DFT results

Task: estimate the GGA-PBEsol result for O₆PbSnTi₂ (space group R3m, No. 160).
Answer: unit cell volume (hexagonal axes, 30 atoms) 370.6 Å³

Task: estimate the r²SCAN result for Cu₄Ge₄MgY₂ (space group Immm, No. 71).
Answer: unit cell volume 375.1 Å³, number of formula units Z 2 and volume per atom 17.05 Å³